{"formula": "ZrNb2WP4", "sg": "No. 25", "xc": "PET-OMat-S (machine-learned potential)", "unit cell volume [Å³]": 130.5, "number of atoms in the cell": 8}